{"compound": "CdCr2SnO6", "space_group": "R3", "method": "r2SCAN+U", "total magnetic moment per formula unit [μB]": 0.00}
{"compound": "Rh2ZnGa", "space_group": "P4/mmm", "method": "r2SCAN", "total spin moment [μB per formula unit]": 0.00}
{"compound": "PbHfO3", "space_group": "R3c", "method": "r2SCAN+rVV10", "net moment [μB/formula unit]": 0.00}
{"compound": "NiFeCr4S8", "space_group": "F-43m", "method": "PBEsol", "remark": "not the ground state", "magnetic moment per formula unit [μB]": 12.20}